Computed values

compound & space group & case & theory & result & measured \\
\hline
Mn(OH)3 & Cc & double counting: following, kelvin: 600 & PBEsol+DMFT at 600 K, paramagnetic & paramagnetic DMFT band gap 1.7 eV; DMFT long-time local moment along one axis in the paramagnetic state, maximum over sites 3.9 Bohr magnetons; largest instantaneous local magnetic moment along one axis from DMFT 4.00 Bohr magnetons & - \\
bcc Cs & - & - & GGA-PBEsol & Poisson's ratio (Voigt–Reuss–Hill average) 0.345 & Poisson's ratio 0.295 (bcc, 298 K) \\
WNi$_3$Si$_4$ & R3, no. 146 & - & r2SCAN with spin-orbit coupling & r2SCAN mean spin splitting at E$_F$ 65 meV & - \\
LiRaCl3 & P4/mbm & - & HSE & net magnetic moment μ 0.0 μ_B/atom & - \\
rock-salt AgBr & Fm-3m, no. 225 & -1% biaxial strain in the (111) plane & HSE & computed smallest direct gap 3.971 eV & unstrained AgBr (phase not stated): smallest direct gap 4.44 eV (4.2 K, exciton peak plus binding energy, optical absorption) \\
calcite-type GaBO$_3$ & R-3c, no. 167 & - & GGA-PBE & shear modulus G 98.4 GPa; Young modulus 250 GPa & - \\
Cs$_2$AgNiF$_6$ & I4/mmm, no. 139 & - & r2SCAN+U & cell volume per atom 16 Å^3/atom & - \\
UAsP & P4/nmm & - & r²SCAN & maximum local moment m$_{max}$ 1.80 Bohr magnetons; saturation magnetisation μ_0M_s 0.00 T; absolute spin polarisation at the Fermi level 0.0 %; min(E$_{non}$-FM) − E$_{FM}$ -9.5 meV per magnetic atom & - \\